DFT results

Cu(C3H4O3N)2·2H2O in P-1; HSE06; theoretical minimum vertical gap between the valence and conduction bands: 4.30 eV
Ti4N3 in I4/mmm; HSE06; theoretical bandgap: 0.0 eV
ZnPt2Rh in I4/mmm, (100) slab, 7.7 Å thick; r2SCAN; DOS within ~0.2 eV of EF: 0.837 states/eV per atom; near-EF spin polarization: 6.76 %; maximum spin magnetic moment on a single atom: 0.448 μ_B
cesium europium tribromide (CsEuBr3) in Pnma, (100) slab, terminated by 2 Br, with Cs beneath, from the bulk band edges; r2SCAN+rVV10; E_vac − E_CBM: 2.4 eV
CrHoB4 in Pbam; r2SCAN; largest sphere-integrated spin magnetic moment (4f moments omitted): 1.62 μ_B; stabilization energy of the best altermagnetic state over the best competing magnetic state: -198 meV per magnetic atom
InSc2N3 in Pmmn, (010) slab, 9.1 Å thick; BEEF-vdW (remark: doubtful: it includes the strain energy of another functional's geometry); specific surface energy: 1.0 J/m^2
Al6Ga in Pbcm; r2SCAN; cell volume per atom: 17 A^3/atom
PdS2(001) (Pbca) on a BiOCl(001) (P4/nmm) substrate; r2SCAN+rVV10; work of separation W_sep: 0.38 J/m^2; shortest interatomic distance across the interface: 3.33 Å; interfacial dipole energy: -0.17 eV
Zr2TeSeS2 in P2/m, m/n superlattice, m = 2, n = 2; r2SCAN+D3(BJ); formation energy per atom: -1.6 eV atom⁻¹
Au4AgBa8 in C2/m; r2SCAN; avg. Bader vol. (Ba): 39.7 Å^3; avg. Bader vol. (Ag): 58.7 Å^3; avg. Bader vol. (Au): 43.7 Å^3
C8H8ClN3S in P-1; r2SCAN+rVV10; CBM effective mass: 2.70 mₑ
barium digermanide (BaGe2) in P6/mmm; rVV10+SOC; DOS within ~0.2 eV of EF: 0.516 states/eV per atom
BaLa2Ni9 in R-3m; r2SCAN; modulus of elasticity in shear: 36.3 GPa; Young's modulus E: 98.2 GPa; negative ratio of transverse to axial strain: 0.35; density: 8.49 g/cm^3; bulk modulus B: 112 GPa; universal elastic anisotropy index: 0.48
monoclinic gallium sesquiselenide; RPBE; formation energy per atom: -0.6 eV atom⁻¹; vs experiment: Ga2Se3 (cubic, F-43m): formation enthalpy = -408.8 kJ/mol (298 K)
C12H16Cl4N2O6Pt in P-1, 4 GPa; EV93 (remark: doubtful); directional harmonic mean hole mass ⟨1/mh*⟩⁻¹: 6.914 mₑ
Rb2Au3Tl in Pmma; r2SCAN; free-carrier plasma energy without interband screening: 1.83 eV; smallest principal value of unscreened ħω_p: 1.47 eV; plasmonic quality factor −ε1/ε2 at 633 nm: 0.14; absorptance averaged over the solar spectrum in the opaque limit: 48 %; light transmittance τv of a 10 nm layer: 28 %; spectral width of the indefinite-permittivity range: 0.00 eV